Compound; Space group; System; Method; Result
BiSbGeO₅; Cm; uniaxial strain ∥ [001]: +2.4%; r2SCAN; mean atomic volume 15 Å3/atom
RbAgTe (rubidium silver telluride); P-6m2; in the CsAgTe lattice; LDA; calculated minimum direct band gap 0.286 eV
NaSr₂CrF₈ (sodium strontium chromium fluoride); P2₁/c; -; r2SCAN+U shifted to the HSE06 gap; "long-wavelength index of refraction 1.47; high-frequency dielectric constant 2.17; real refractive index (589 nm) 1.48; Δn (long-wavelength limit) 0.008; birefringence value (Δn) at λ = 589 nm 0.008; Vd 87"
AgGa₂Sn intermetallic; C2/c; -; r2SCAN; ρλ figure of merit along the worst transport axis 19.8 ×10⁻¹⁶ Ω m²
Ba₂PtNiS₆ (barium platinum nickel sulfide); Fm-3m; P = 1 GPa; TM; calculated band gap Eg 0.0 eV
NaCa₂CeO₄ (sodium calcium cerium oxide); I4/mmm; -; r2SCAN+U; "electron density-of-states effective mass 1.3 m_e; Nc at 300 K 3.8e+19 per cm³; energy difference from the first conduction band to the next with the same spin 0.00 eV; hole DOS mass mdh 28 m_e; VB effective density of states at 300 K 3.8e+21 per cm³; energy separation to the next valence band of the same spin 2.91 eV"
FeRu₆Ga₅ intermetallic; Cmmm; -; r2SCAN; "log-log slope of magnetic moment versus volume 1.69; bulk modulus −V(∂P/∂V) 227 GPa"
Sc₂PS; R-3m; -; PBEsol; "density 3.60 g/cm³; D(EF) 0.36 per eV per atom"
Ta₄GeC₂P; P-6m2; -; r2SCAN; "Ta 5d orbital occupancy per atom 3.9; centre of gravity of the occupied Ta 5d states with respect to the Fermi energy -4.08 eV; Ge 4s orbital occupancy per atom 1.3; centre of gravity of the occupied Ge 4s states with respect to the Fermi energy -9.33 eV; Ge 4p orbital occupancy per atom 2.9; centre of gravity of the occupied Ge 4p states with respect to the Fermi energy -3.45 eV"
Ru (0001) on a PbF₂ (111) substrate; -; -; r2SCAN+rVV10; interface spacing 2.21 Å
Mg₃Rh₄Ge (magnesium rhodium germanide); P4/mmm; -; r2SCAN; "Rh-4d N(EF) per eV per Rh atom 0.40; Ge-4s N(EF) per eV per Ge atom 0.035; Ge-4p N(EF) per eV per Ge atom 0.21"
C₁₄H₁₄O₃; P2₁; -; r2SCAN+rVV10; "C 2p orbital occupancy per atom 2.7; occupied C 2p band center relative to the valence band maximum -5.04 eV; H 1s orbital occupancy per atom 0.6; occupied H 1s band center relative to the valence band maximum -5.61 eV; O 2p orbital occupancy per atom 4.4; occupied O 2p band center relative to the valence band maximum -4.77 eV"
zirconium(IV) sulfide (ZrS₂); R-3m; 2D sheet, 3-layer slab; rVV10; electron band mass 0.50 m_e
YbMg₂Sb₂ (ytterbium magnesium antimonide); P-3m1; -; HSE06+SOC; "Seebeck coefficient at zero doping and T = 600 K -275 μV/K; Seebeck coefficient at zero doping and T = 900 K -402 μV/K"
Y₃Pt₂Al₉ intermetallic; Immm; -; r2SCAN; "Drude plasma energy ħΩ_p 3.75 eV; root-mean-square Fermi velocity 5.53 ×10⁵ m/s; ρ0λ product 20.5 ×10⁻¹⁶ Ω m²; ωp,min 2.68 eV; largest intraband plasma frequency 4.27 eV; best-axis ρλ 15.9 ×10⁻¹⁶ Ω m²"
LaGa₂P₃ (lanthanum gallium phosphide); Pmm2; NSP calculation; r2SCAN+rVV10; enthalpy of formation -0.9 eV atom⁻¹
CaAg2S2; P-3m1; holes; r2SCAN+SOC; "Seebeck coefficient at 900 K and a carrier concentration of 1e+18 cm⁻³ 761 μV/K; Seebeck coefficient at 900 K and a carrier concentration of 1e+19 cm⁻³ 572 μV/K; Seebeck coefficient at 900 K and a carrier concentration of 1e+20 cm⁻³ 375 μV/K; Seebeck coefficient at 900 K and a carrier concentration of 1e+21 cm⁻³ 188 μV/K"
VTiLa₂NaKO₈; P4mm; -; r2SCAN; bulk modulus B 95 GPa
Ni₆ZnB₃ (nickel zinc boride); Cmc2₁; -; r2SCAN; "average net Bader charge per Ni atom 0.04 e; average net Bader charge per Zn atom 0.52 e; average net Bader charge per B atom -0.26 e"
Sc₂Ni₆C (scandium nickel carbide); P4/mmm; -; r2SCAN; "Sc-3d N(EF) per eV per Sc atom 0.19; Ni-3d N(EF) per eV per Ni atom 0.63; C-2p N(EF) per eV per C atom 0.69"
CsKThBr₆ (cesium potassium thorium bromide); P-31c; -; r2SCAN+rVV10; "occupied Th 5f band center relative to the valence band maximum -0.56 eV; Br 4p orbital occupancy per atom 5.5; occupied Br 4p band center relative to the valence band maximum -0.82 eV"
Ca4HoO(BO3)3; Cm; -; r2SCAN; "density 3.88 g/cm³; energy relative to competing phases 5 meV per atom"
Fe₃Ni₃Rh₂ intermetallic; Pmmm; -; r2SCAN; "ρλ figure of merit along the worst transport axis 10.8 ×10⁻¹⁶ Ω m²; degree of transport spin polarisation 47 %"
BaTlO₂Br; Cmcm; -; r2SCAN; "electron density-of-states effective mass 0.55 m_e; Nc at 300 K 1e+19 per cm³; energy offset of the second conduction band from the first 0.89 eV; valence-band hole effective mass 2.7 m_e; hole DOS mass mdh 2.6 m_e; VB effective density of states at 300 K 1.1e+20 per cm³"